| compound | space group | method | result |
|---|---|---|---|
| cubic KMgF3(100) on top of rock-salt LiF(100) | - | r2SCAN+rVV10 | W_sep 1.14 J/m²; shortest nearest-neighbour distance across the interface 2.01 Å; interface dipole potential 0.0217 eV |
| CsTlI2 | P4/mmm | HSE | calculated smallest direct gap 3.84 eV; calculated band gap including spin-orbit coupling 2.93 eV; calculated lowest direct bandgap including spin-orbit interaction 3.31 eV |